Au4Pb2AsP2Sb [Cm, monoclinic] by PBEsol => unit cell volume (20 atoms) 474.8 Å³
NbAu4 [I4/m] by r²SCAN => unit cell volume 174.0 Å³, number of formula units Z 2
In2Al5P3As4 [R3m, rhombohedral] by r²SCAN => unit cell volume (hexagonal axes, 42 atoms) 979.8 Å³
KAsF6 [P3m1, trigonal] by r2SCAN+rVV10 => unit cell volume (8 atoms) 122.2 Å³, volume per atom 15.28 Å³
FePd5 [R32, rhombohedral] by EAM (force field) => unit cell volume (hexagonal axes, Z = 3) 257.8 Å³, volume per atom 14.32 Å³
LaAg4Al2 [I4/mmm, tetragonal] by MACE-MPA-0 (machine-learned potential) => unit cell volume 275.6 Å³, number of atoms in the cell 14
HfTiAsP [P-6m2] by PBEsol => unit cell volume 136.1 Å³, number of formula units Z 2, volume per atom 17.02 Å³
Ti2CN [P3m1, trigonal] by r²SCAN => unit cell volume (Z = 3) 117.6 Å³
Sc6Ni7Ga16 [Fm-3m, cubic] by r²SCAN => unit cell volume (116 atoms) 1735 Å³, volume per atom 14.96 Å³
Cd2Hg2ZnS5 [Imm2] by revPBE+D3 => unit cell volume 484.7 Å³, number of formula units Z 2
rhombohedral perovskite LaAlO3 by r²SCAN => unit cell volume (hexagonal axes, Z = 6) 327.2 Å³, volume per atom 10.91 Å³
TaVAl6 [P4/mmm, tetragonal] by r²SCAN => unit cell volume (8 atoms) 120.3 Å³